DFT results

F<sub>2</sub>V (space group Pnma, No. 62), temperature: 300 by Boltzmann equation in r²SCAN+U -> mean relative phonon linewidth at 300 K (r2SCAN+U) 1.0 %, proportion of κ<sub>lat</sub> due to intermode phonon tunnelling at 300 K (Boltzmann transport, r²SCAN+U) 2.00 %